Calculated properties

According to DFT-r2SCAN, tetragonal Fe3Ir4Ga (P42/mmc, No. 131) has a total magnetic moment of 0.00 μB per formula unit.